At the GGA-PBEsol level, intermetallic MoCo$_2$ (#71) (remark: another spin order may be lower) shows a net moment per formula unit of 0.94 μB. At the r²SCAN+rVV10 level, In$_2$SbTe$_2$ (#164) shows a net moment per formula unit of 0.00 μB.